ZrPt4Hg3Au (space group Fmm2, orthorhombic); DFT-PBEsol; cell volume 627.5 Å³; number of atoms in the cell 36
AuV3O6 (space group P2/m, monoclinic); r²SCAN+U; cell volume (10 atoms) 127.8 Å³
Heusler Pd2HfIn; PET-OMat (a learned potential that was trained on PBE), at its own relaxed structure and not DFT's; cell volume (Z = 4) 286.2 Å³
Sb2Ga2Se3Te3 (space group R3m, rhombohedral); r²SCAN+D3(BJ); cell volume (hexagonal axes, 30 atoms) 808.2 Å³
BaSr2Hf6N9 (space group P-31m, trigonal); DFT-PBEsol; cell volume (18 atoms) 239.8 Å³
lanthanum niobate (space group I41/amd, tetragonal); DFT-r2SCAN; cell volume 396.5 Å³; number of atoms in the cell 24
ScHf3C3N (space group Pm-3m, cubic); DFT-r2SCAN; cell volume (8 atoms) 97.92 Å³
perovskite bismuth indate (space group Pna21, orthorhombic); PET-OMat-S (machine-learned potential); cell volume 291.9 Å³; number of formula units Z 4